Computed values

When Al2Ir2FeMnHf2 (P-4m2) is calculated with GGA-PBEsol, the B0 is 211 GPa. When SnCuYSe3 (P21/m) is calculated with r2SCAN meta-GGA, the hole mass 7° off the c-axis is 0.86 mₑ, the hole effective mass at 7° from the a* axis is 1.2 mₑ and the b-axis hole effective mass is 3.0 mₑ.